DFT results

P6$_{3}$/mmc Ti$_{2}$GaN(0001)/Pnnm OsAs$_{2}$(001) interface, lattice match 2 by r²SCAN+rVV10 with HSE06 band edges (remark: this method failed a lab check: a barrier's change between two metals on one substrate) => φ$_{Bn}$ 0.936 eV, φ$_{Bp}$ 0.318 eV
SbTiO3 (R3m) by HSE06 => ΔE$_{f}$ -2.15 eV atom⁻¹
Ta4Nb (I4/m), neutral Ta-on-Nb antisite, 25-atom cell, Nb-rich by PBEsol => defect formation energy 0.03 eV
Ir$_{8}$Ge (I4/mmm) by SevenNet-l3i5 (machine-learned potential) => elastic modulus C$_{44}$ 125.7 GPa, Poisson's ratio ν$_{H}$ in the Hill approximation 0.371, polycrystalline P-wave velocity 4.818 km/s, v$_{t}$ (polycrystal) 2.184 km/s, elastic-constant Debye temperature T$_{D}$ 300.1 K
C$_{17}$H$_{17}$ClN$_{2}$O$_{3}$ (P$\bar{1}$), V$_{Cl}$ defect by r²SCAN+rVV10 with HSE06 band edges (remark: Its formation energy is below zero at every Fermi level, so either the crystal takes up this defect in bulk, or a competing phase that would limit it isn't listed) => number of unpaired electrons in the 0 charge state 1, number of unpaired electrons in the -1 charge state 0.00
HfNbSn (P4/nmm) by r2SCAN => Fermi-level density of states g(E$_{F}$) in the presence of SOC 0.43 per eV per atom
RhPdPtCu (P4mm) by r2SCAN => net magnetization 0.47 μB/atom
Pu$_{2}$C$_{2}$Br (C2/c) by r2SCAN => Fermi-level density of states g(E$_{F}$) in the presence of SOC 0.86 per eV per atom
67.5SiO$_{2}$-20.5B$_{2}$O$_{3}$-11.9Al$_{2}$O$_{3}$ glass (mol%) by r²SCAN+rVV10 (remark: a learned potential made the glass) => 300 K min. thermal conductivity (Cahill-Pohl) 0.97 W/m·K, glass-limit thermal conductivity from Cahill's formula for T ≫ Θ$_{D}$ 1.1 W/m·K, longitudinal sound velocity 5.37 km/s, transverse sound velocity v$_{t}$ 3.14 km/s
KRuH$_{2}$Cl$_{8}$ (P$\bar{1}$) by r²SCAN+rVV10 => VB1–VB2 splitting in the spin channel of the VBM 0.00 eV
Ta2CrSe6 (C2/m), sheet, 2 layers by HSE06 => electron work function 4.95 eV
BaSrMgP$_{2}$ (Cmc2$_{1}$) by r²SCAN and r²SCAN+rVV10 (remark: signs depend on the cell's orientation) => linear EO (Pockels) coefficient r$_{33}$ -2.82 pm/V, linear EO (Pockels) coefficient r$_{23}$ 1.95 pm/V, linear EO (Pockels) coefficient r$_{42}$ 1.33 pm/V, linear EO (Pockels) coefficient r$_{13}$ 1.14 pm/V, linear EO (Pockels) coefficient r$_{51}$ 0.93 pm/V
Bi2Cu2ZrO4S2 (I4/mmm) by r2SCAN => electron effective mass 0.30 m_0
Sc$_{4}$Co$_{7}$Sb$_{4}$ (P$\bar{4}$3m) by r2SCAN => ΔE$_{f}$ -0.45 eV atom⁻¹
Zr$_{5}$Ga$_{3}$ (P6$_{3}$/mcm), neutral V$_{Zr}$ defect, 4d position, fractional coordinates 1/3, 2/3, 0, zirconium-rich environment by r2SCAN => defect formation energy 2.95 eV
MgSc$_{2}$GeO$_{6}$ (R3) by r2SCAN => frequency of the lowest Γ-point optical mode (negative values denote imaginary frequencies) 207.8 1/cm, mean high-frequency relative permittivity 3.983, mean long-wavelength refractive index 1.996, Δn (n$_{e}$ − n$_{o}$) -0.051